Calculated properties

Calculations on Li₅Ca₃MnN₆ (lithium calcium manganese nitride) (P31m, trigonal) with DFT-r2SCAN yield a formation enthalpy of -0.76 eV/atom.
Calculations on AgBiTe₂ (silver bismuth telluride) (R3̄m, rhombohedral) with rev-vdW-DF2 yield a formation enthalpy of -0.14 eV/atom.
With DFT-HSE06, we obtain for Cr₆ThO₈ (chromium thorium oxide) (Cmmm, orthorhombic) a formation enthalpy of -2.32 eV/atom.
Calculations on Sc₆IrTe₂ (scandium iridium telluride) (P6̄2m, hexagonal) with DFT-PBEsol yield a formation enthalpy of -0.87 eV/atom.